When Cr2Sn2S5 [P-1] is calculated with r²SCAN+rVV10, the ΔHf is -0.7 eV per atom.
We ran HSE06 on Zn vacancy in Zn3BeO4 [Pmn21] (site 2a at 0 0.15 0) and found that its (−/0) defect level above the top of the valence band is 0.70 eV, its (−/0) defect level below the bottom of the conduction band is 2.79 eV, its (2−/−) defect level above the top of the valence band is 1.27 eV and its (2−/−) defect level below the bottom of the conduction band is 2.22 eV.
We ran HSE06 on the Se 3d5/2 XPS peak of Cs₂AgNbSe₄ [Fddd] and found that its binding energy relative to the valence band maximum is 52.21 eV.
We ran r2SCAN on K₂PbSc₂O₆ [C2/m] and found that its mean atomic volume is 16 Å³ per atom.